First-principles data

We ran hybrid DFT (HSE06) on NaCl-type AmS and found that its calculated gap of one spin is 3.45 eV.

We ran DFT (r2SCAN) on Ni₆BP₂ (No. 189) and found that its electrons per atom (filled shells, Ni 3d) is 8.8, its band centre from the Fermi level (filled shells, Ni 3d) is -2.70 eV, its electrons per atom (filled shells, B 2p) is 2.8, its band centre from the Fermi level (filled shells, B 2p) is -4.95 eV, its electrons per atom (filled shells, P 3p) is 3.8 and its band centre from the Fermi level (filled shells, P 3p) is -6.06 eV.

We ran r²SCAN+rVV10 on Hf4Nb8TlSi12Sb8Te4 (Cm) (remark: with spin-orbit coupling) and found that its energy above competing phases is 31 meV/atom.

When Y2Ir4GaSi3 (P-4m2) is calculated with DFT (r2SCAN), the interband ε2 (3 eV) is 11 and the interband ε2 (5 eV) is 8.1.

When potassium europium molybdenum oxide (KEuMo₂O₈) (No. 2) (at T = 300 K) is calculated with DFT (r2SCAN), the cubic forces at classical thermal displacements percent of harmonic is 15, the four phonon percent of heat carrying phonons scattering is 11 and the tunnelling percent of conductivity is 25.

We ran mBEEF on silver antimonide (AgSb) (No. 51) (remark: doubtful) and found that its reflectance at 589 nm is 77.66 %, its refractive index at 589 nm is 1.823 and its extinction coefficient at 589 nm is 4.968.

When the (010) face of scandium bismuth sulfide (ScBiS₂) (No. 15) (3.6 Å thick layer) is calculated with DFT (r2SCAN), the work function is 5.09 eV.

We ran DFT (r2SCAN) on Ba₂Pd₄ZnSn₃ intermetallic (No. 115) and found that its mean Bader basin volume (Ba) is 26.1 Å³, its mean Bader basin volume (Pd) is 24.0 Å³, its mean Bader basin volume (Zn) is 17.6 Å³ and its mean Bader basin volume (Sn) is 24.0 Å³.